Q: What does PET-MAD-S 1.6 (machine-learned potential) give for Cl12InK2ScZn2 [C2, monoclinic]?
A: The cell volume (36 atoms) is 1002 Å³.

Task: estimate the r2SCAN result for Li12Al13O26 [R-3].
Answer: conventional cell volume (hexagonal axes, Z = 3) 1250 Å³

Task: estimate the r²SCAN+rVV10 result for Ba2CuNRu [P4/mmm, tetragonal].
Answer: conventional cell volume 121.4 Å³ and number of atoms in the cell 5

Q: What does rigid-ion Morse (force field) give for GeO4Zr [I-4m2, tetragonal] (remark: doubtful: it relaxed to a cell whose proportions differ from the given one's by over 8%)?
A: The volume of the conventional unit cell is 147.9 Å³, the number of formula units Z is 2 and the volume per atom is 12.32 Å³.

Q: What does vdW-DF give for CaCu3Sc2 [P4/mmm, tetragonal]?
A: The unit-cell volume is 116.6 Å³ and the number of formula units Z is 1.

Q: What does r2SCAN give for ordered K2MgSn0.5Si0.5 [Amm2, orthorhombic]?
A: The cell volume (16 atoms) is 589.1 Å³ and the volume per atom is 36.82 Å³.

Q: What does r²SCAN+D3(BJ) give for Br2CdI2Pb [C2/m, monoclinic]?
A: The unit cell volume (Z = 2) is 433.2 Å³ and the volume per atom is 36.10 Å³.

Task: estimate the r2SCAN result for Ag2S [Cmcm, orthorhombic] (remark: doubtful: it relaxed to a cell whose proportions differ from the given one's by over 8%).
Answer: cell volume (12 atoms) 244.7 Å³

Q: What does MACE-MPA-0 (machine-learned potential) give for CuAu-ordered AlAs2Ga [P-4m2, tetragonal]?
A: The volume of the unit cell is 94.22 Å³, the number of formula units Z is 1 and the volume per atom is 23.56 Å³.

Q: What does PET-OMat-S (machine-learned potential) give for ordered NiSi0.25Ge0.75 [Pm, monoclinic]?
A: The unit cell volume (8 atoms) is 106.1 Å³.

Task: estimate the r²SCAN+rVV10 result for NdRbS2 [R-3m, rhombohedral].
Answer: cell volume (hexagonal axes) 349.1 Å³, number of atoms in the cell 12 and volume per atom 29.09 Å³

Q: What does r2SCAN give for NaBa12Ag6 [Im-3]?
A: The volume of the unit cell (38 atoms) is 1776 Å³.

Task: estimate the r²SCAN+rVV10 result for K2O3Pb2 [I2_13, cubic].
Answer: conventional cell volume 582.1 Å³ and number of atoms in the cell 28

Q: What does OFR2 give for SrTlB2O6 [R-3]?
A: The volume of the conventional unit cell (hexagonal axes, Z = 3) is 389.9 Å³ and the volume per atom is 13.00 Å³.

Q: What does r2SCAN give for Hg4Se4SnTe [I-4m2, tetragonal]?
A: The conventional cell volume (Z = 2) is 647.1 Å³ and the volume per atom is 32.35 Å³.

Task: estimate the r2SCAN result for BaBeF4O2Si [P2_1, monoclinic].
Answer: cell volume (Z = 8) 1022 Å³ and volume per atom 14.20 Å³